rVV10 run on C6F4Cl2 (space group P2_1/c, monoclinic) (remark: doubtful) finished: reciprocal of the direction-averaged inverse hole effective mass = 4.256 mₑ
DFT (PBEsol) run on Mg2Zn2Se3Te (space group C2) finished: reciprocal of the direction-averaged inverse hole effective mass = 0.386 mₑ
DFT (r2SCAN) run on Li2CdGeSe2Te2 (space group Fmm2) (remark: doubtful) finished: reciprocal of the direction-averaged inverse hole effective mass = 0.732 mₑ
DFT (r2SCAN) run on MgAs2 (space group I4_122, tetragonal) finished: reciprocal of the direction-averaged inverse hole effective mass = 0.327 mₑ
r2SCAN+rVV10 run on C6H18Cr2N12 (space group R-3, rhombohedral), -1.6% uniaxial strain along [1-100] (remark: doubtful) finished: reciprocal of the direction-averaged inverse hole effective mass = 6.154 mₑ
r2SCAN+rVV10 run on SnGeSTe (space group Pm, monoclinic), +3% uniaxial strain along [010] finished: reciprocal of the direction-averaged inverse hole effective mass = 0.229 mₑ, elastic strain energy = 3.748 meV per atom, σ_uniaxial (tensile > 0) = 1.515 GPa
r2SCAN+D3(BJ) run on Kr (space group P6_3/mmc, hexagonal), at 0.5 GPa finished: reciprocal of the direction-averaged inverse hole effective mass = 1.882 mₑ
DFT (PBEsol) run on K2CdGeCl6 (space group R3, rhombohedral) finished: reciprocal of the direction-averaged inverse hole effective mass = 0.747 mₑ, modulus of rigidity (Hill average) = 7.65 GPa, isotropic Young's modulus in the Voigt–Reuss–Hill (VRH) scheme = 21.17 GPa, second-order elastic constant C11 = 48.87 GPa, second-order elastic constant C12 = 31.41 GPa
rVV10 run on C6H14P4O4Te2 (space group P-1, triclinic), +2.4% biaxial strain in the (001) plane finished: reciprocal of the direction-averaged inverse hole effective mass = 2.493 mₑ, elastic strain energy = 0.948 meV per atom, mean in-plane stress (negative in compression) = 0.447 GPa
HSE03 run on SrFe2S4 (space group I4/m, tetragonal) (remark: doubtful) finished: reciprocal of the direction-averaged inverse hole effective mass = 1.298 mₑ
GLLB-SC run on Ga6Se5S (space group Cm, monoclinic), isolated sheet, 1 layer (remark: doubtful) finished: reciprocal of the direction-averaged inverse hole effective mass = 2.987 mₑ
DFT (PBEsol) run on Mg2GeTe4 (space group I-42m, tetragonal) (remark: doubtful) finished: reciprocal of the direction-averaged inverse hole effective mass = 0.635 mₑ